Calculated properties

monoclinic Cs3F2O6TlV2 in C2 by r2SCAN meta-GGA → volume of the conventional unit cell 599.2 Å³, number of atoms in the cell 28, volume per atom 21.40 Å³